First-principles data

| formula | symmetry | method | result |
|---|---|---|---|
| Hg2Cd2TeSe3 | P-4m2 | r²SCAN+rVV10 | cell volume V 241.4 Å³; number of formula units Z 1; volume per atom 30.18 Å³ |
| A15 Nb3Al | Pm-3n | DFT (LDA) | unit cell volume 133.1 Å³; number of formula units Z 2 |
| RuPd | R-3m | DFT (LDA) | unit cell volume (hexagonal axes, Z = 3) 81.59 Å³ |
| CoNiZn2 | Cmmm | DFT-r2SCAN | cell volume (8 atoms) 94.08 Å³; volume per atom 11.76 Å³ |
| ScInN2 | P3 | DFT-r2SCAN | unit cell volume (76 atoms) 1048 Å³; volume per atom 13.79 Å³ |
| HfTa2C3 | Cmcm | PET-OMat-S (machine-learned potential) | unit cell volume (Z = 4) 278.4 Å³; volume per atom 11.60 Å³ |
| CuSi2O5 | C2/m | r²SCAN+U+rVV10 | volume of the conventional unit cell 456.3 Å³; number of atoms in the cell 32 |
| Bi4GeTe7 | P-3m1 | r²SCAN+D3 | unit cell volume 402.1 Å³; number of formula units Z 1 |
| Sc6MnNi | R3m | DFT-r2SCAN | unit cell volume (hexagonal axes, Z = 9) 1554 Å³ |
| NbTeSe2 | P2/m | r²SCAN+rVV10 | conventional cell volume 205.6 Å³; number of atoms in the cell 8 |
| Au4Ag3 | Immm | EAM (force field) | unit cell volume 234.6 Å³; number of formula units Z 2 |
| beta-NaFeO2-type lithium indium sulfide | - | r²SCAN+rVV10 | unit cell volume 360.6 Å³; number of formula units Z 4 |